Simulation summary

* Mn₄SnC₂As (space group P-6m2): r2SCAN (remark: not the ground state; doubtful) volume per atom 13 Å3/atom
* Cr₆MnFe (space group P4/mmm): r2SCAN principal EFG component Vzz at the Mn site -0.47 ×10²¹ V/m², EFG asymmetry parameter η at the Mn site 0.00, size of the Mn NMR quadrupolar coupling CQ 3.73 MHz, highest nuclear quadrupole resonance frequency of manganese 1.12 MHz, principal EFG component Vzz at the Fe site -0.05 ×10²¹ V/m², EFG asymmetry parameter η at the Fe site 0.00
* Ba₂Ca₃Bi₄ (space group P2₁/c), positive charge carriers (holes): HSE06 + spin-orbit coupling Seebeck coefficient α for a doping density of 1e+18/cm³ at 900 K 142 μV K⁻¹, Seebeck coefficient α for a doping density of 1e+19/cm³ at 900 K 170 μV K⁻¹, Seebeck coefficient α for a doping density of 1e+20/cm³ at 900 K 184 μV K⁻¹, Seebeck coefficient α for a doping density of 1e+21/cm³ at 900 K 42 μV K⁻¹
* amorphous Hf₂₂.₁Sc₁₃.₅O₆₄.₄: r²SCAN+rVV10 (remark: a learned potential made the glass; this method failed its lab check; its conductivities tend to be low) AF thermal conductivity at 600 K 1.06 W/(m·K)